tetragonal ReTl3ClF6 in #127 was studied in r2SCAN meta-GGA, where its magnetic moment per formula unit equals 3.00 μB.

orthorhombic NdOCl in #67 was studied in HSE06 hybrid DFT, where its magnetic moment equals 0.00 μB per formula unit.

Within r2SCAN meta-GGA, Nb4VSe8 in P63/mmc (remark: other calculations of this phase find no net moment) is found to have a total magnetic moment of 1.80 μB/formula unit.

Within r2SCAN+rVV10, triclinic K19InSnC11N22 in #1 is found to have a total magnetic moment of 0.00 μB/formula unit.

trigonal magnesium aluminum oxide (MgAl3O) in #156 was studied in r2SCAN meta-GGA, where its total magnetic moment equals 0.00 μB/formula unit.

monoclinic rubidium plutonium hafnium sulfide (Rb3Pu2HfS6) in #12 was studied in r2SCAN+rVV10, where its magnetic moment equals 11.00 μB per formula unit.

Within r2SCAN meta-GGA, tetragonal manganese cobalt platinum nitride (MnCo2PtN) in #123 is found to have a total magnetic moment of 7.3 μB/formula unit.

hexagonal sodium titanium aluminum boride (NaTiAl2B4) in #194 was studied in r2SCAN meta-GGA, where its net magnetic moment equals 0.00 μB/formula unit.

FeCu3 in P4/mmm was studied in r2SCAN meta-GGA (remark: other calculations of this phase find no net moment), where its total magnetic moment equals 2.88 μB/formula unit.

Ir2CoZn in P4mm was studied in DFT-LDA (remark: another spin order may be lower), where its total spin moment equals 0.65 μB/formula unit.

Within optB86b-vdW, rhombohedral AlGeTe in #166 is found to have a M_tot of 0.00 μB per formula unit.

Within r2SCAN+rVV10, trigonal zirconium manganese sulfide (ZrMn2S6) in #164 is found to have a total spin moment per formula unit of 6.00 μB.

Within r2SCAN+rVV10, zinc-blende CdS in F-43m is found to have a total spin moment of 0.00 μB per formula unit.

orthorhombic Cu2Ce2O2TeS in #74 was studied in DFT (PBEsol) (remark: another spin order may be lower), where its total magnetic moment per formula unit equals 1.98 μB.

Within r2SCAN+rVV10, tetragonal cesium strontium chloride (Cs2SrCl4) in #122 is found to have a magnetic moment of 0.00 μB per formula unit.

Within r2SCAN meta-GGA, YCo2Sn in Fm-3m is found to have a magnetic moment of 0.00 μB/formula unit.